Computed values

vdW-DF3-opt2 gives Mo₂SnO₈ (space group C2/m) a density of 4.72 g/cc and a decomposition energy (negative if stable) of 54 meV atom⁻¹. r²SCAN gives Cr3Pd (space group Cmmm) a density of 7.72 g/cc, a cohesive energy of 3.61 eV per atom and a DOS at EF of 0.585 per eV per atom. r²SCAN gives MgAgCa₂ (space group P2₁/m) a density of 3.027 g/cc, an average nearest-neighbour interatomic distance of 3.026 Å, an a-axis lattice constant of 6.494 Å, a cell length b of 4.980 Å, a c-axis lattice parameter of 7.740 Å and a β angle of the conventional unit cell of 111.5 degrees. r2SCAN+U gives Al₂Fe₃Si₃O₁₂ (space group Ia3̄d) a density of 4.31 g/cc and a decomposition energy (negative if stable) of -2 meV atom⁻¹. When it is measured, the density is 4.32 g/cm³ (garnet (almandine), pure synthetic). r2SCAN+rVV10 gives Ag₂SeS (space group R3̄m) a density of 7.15 g/cc, a cohesive energy of 3.08 eV per atom and a DOS at EF of 0.463 per eV per atom. r2SCAN+rVV10 gives Hf₀.₉₄La₀.₀₆Ox glass (remark: a learned potential made the glass) a density of 9.193 g/cc, an elastic modulus of 139.525 GPa, a cation coordination number (mean) of 6.446, an average bond distance of 2.130 Å and an energy of formation from the elements of -3.733 eV per atom. r²SCAN gives ScRh3B2 (space group P6/mmm) a density of 8.28 g/cc, a decomposition energy (negative if stable) of 23 meV atom⁻¹, a cohesive energy of 6.16 eV per atom and a DOS at EF of 0.36 per eV per atom. r²SCAN gives Li2CdSnS4 (space group Pmn21) a density of 3.40 g/cc, a decomposition energy (negative if stable) of -10 meV atom⁻¹ and a cohesive energy of 3.41 eV per atom. r2SCAN+rVV10 gives silicon lanthanum oxynitride glass (Si₀.₈₃La₀.₁₇O₀.₄₉N₀.₉₅) (remark: a learned potential made the glass) a density of 3.632 g/cc, an elastic modulus of 137.163 GPa, a cation coordination number (mean) of 4.508, an average bond distance of 1.953 Å and an energy of formation from the elements of -1.795 eV per atom. HSE06 gives K₂Mg₂SbBi (space group P4mm) a density of 3.857 g/cc, an average nearest-neighbour interatomic distance of 3.179 Å, an a-axis lattice constant of 4.856 Å, a c-axis lattice parameter of 8.354 Å and an average of the 4 shortest interatomic distances from the Mg site of 2.954 Å. r²SCAN predicts that Hf₃YN₃ (space group R3m) has a density of 11.32 g/cc, a cohesive energy of 7.00 eV per atom and a DOS at EF of 0.527 per eV per atom. r2SCAN+U gives NiBeAs₂O₇ (space group P1) a density of 5.21 g/cc. PBEsol gives tetragonal dichromium boride a density of 6.96 g/cc, a decomposition energy (negative if stable) of -6 meV atom⁻¹ and a DOS at EF of 0.85 per eV per atom. When Cr2B (I4/mcm) is measured, the density is 6.53 g/cm³ (tetragonal). r²SCAN gives La2Zn6Ge3 (space group P-62m) a density of 7.02 g/cc, a decomposition energy (negative if stable) of -18 meV atom⁻¹, a cohesive energy of 3.08 eV per atom and a DOS at EF of 0.10 per eV per atom. r²SCAN predicts that Ba2Bi2OSe4 (space group P21/m) has a density of 6.42 g/cc, a decomposition energy (negative if stable) of 51 meV atom⁻¹ and a cohesive energy of 3.87 eV per atom. r²SCAN predicts that InPt₄La₂Sb₃ (space group P4̄m2) has a density of 11.2 g/cc.